First-principles data

With r2SCAN+rVV10, we obtain for TlZnP [P6_3/mmc] a net magnetic moment of 0.00 μB per formula unit.
With MS2, we obtain for NiFeB2 [Imma] (remark: another spin order may be lower) a net magnetic moment of 0.90 μB per formula unit.
With r²SCAN, we obtain for Be2AlB [Cmcm] a net magnetic moment of 0.00 μB per formula unit.
Calculations on lacunar spinel GaMo4Se8 with GGA-PBEsol (remark: another spin order may be lower) yield a net magnetic moment of 0.82 μB per formula unit.
Calculations on ZrTi3O8 [P2/c] with HSE06 yield a net magnetic moment of 0.00 μB per formula unit.
With LDA, we obtain for CuAg2Co5 [P3m1] (remark: another spin order may be lower) a net magnetic moment of 7.77 μB per formula unit.
Calculations on Al53BiN54 [R3] with r²SCAN yield a net magnetic moment of 0.00 μB per formula unit.
Calculations on In6PdSr [P4/mmm] with r²SCAN yield a net magnetic moment of 0.00 μB per formula unit.